hexagonal Ni₁₃Y₃B₂ (P6/mmm), (0001) face by r2SCAN (remark: on the Ni side of (0001), with the saddle 0.28 eV below the gas) => Ea(H₂(g) dissociative adsorption, r2SCAN) 0 eV